Simulation summary

Within GGA-PBEsol, RuPtCoNi2Al3 (space group R3m) (1 + 1 superlattice) is found to have a formation energy per atom of -0.52 eV atom⁻¹.
La8PdAs3Te4 (space group R-3m) was studied in r²SCAN+rVV10, where its computed band gap with SOC equals 0.00 eV.
Within r²SCAN+rVV10 shifted to the HSE06 gap, Ag3Bi3TiSe8 (space group R-3m) is found to have a computed optical absorption onset relative to Eg of 0.10 eV, an energy at which direct absorption first reaches 10 per micrometre of 1.17 eV, an absorption coefficient at 589 nm from direct transitions of 23 per μm and an ideal solar cell efficiency for a 0.5 μm thick absorber with direct absorption only of 27.5 %.
Within GGA-PBEsol, SrPdCl6 (space group R-3) (remark: doubtful) is found to have a harmonic average of the effective mass of holes over crystal directions of 2.400 m0.
Within r²SCAN, SrLaRh2N2 (space group P-4m2) is found to have a ⟨q_Bader⟩(Sr) of 1.44 e, a ⟨q_Bader⟩(La) of 1.73 e, a ⟨q_Bader⟩(Rh) of -0.23 e and a ⟨q_Bader⟩(N) of -1.36 e.
Cs2AgBaBr5 (space group Cmc21) was studied in r²SCAN+rVV10 shifted to the HSE06 gap, where its refractive index na at 589 nm equals 1.81, its b-axis refractive index at 589 nm equals 1.79 and its refractive index n in the crystallographic c direction at λ = 589 nm equals 1.78.
NiIrTe6 (space group R-3) was studied in r²SCAN, where its resistivity–mean free path product along the worst axis equals 22.6 ×10⁻¹⁶ Ω m².
Within r²SCAN, NiSi2 (space group Fm-3m) is found to have a volumetric mass density of 4.88 g/cc, an energy relative to competing phases of -27 meV per atom and a density of states at the Fermi level of 0.27 per eV per atom. When NiSi2 (Fm-3m) is measured, the density is 4.859 g/cm³ (C1, X-ray).
21H-silicon carbide was studied in r²SCAN, where its elastic tensor component C11 equals 523 GPa, its elastic tensor component C12 equals 110 GPa, its elastic tensor component C13 equals 52.1 GPa, its elastic tensor component C33 equals 576 GPa, its elastic tensor component C44 equals 175 GPa and its elastic tensor component C14 equals 7.9 GPa.
Within GGA-PBEsol, CsRb3Pt2H4 (space group Amm2) is found to have a mean atomic volume of 23.1 Å³/atom.
stannite Cu2HgSiTe4 (space group I-42m) was studied in HSE06 + spin-orbit coupling, where its intrinsic conductivity per unit relaxation time (σ/τ) at T = 600 K equals 0.0086 ×10¹⁸ per Ω m s and its intrinsic conductivity per unit relaxation time (σ/τ) at T = 900 K equals 0.13 ×10¹⁸ per Ω m s.
NaIn2Bi (space group I4/mmm) was studied in r²SCAN+rVV10, where its bulk modulus K equals 37 GPa.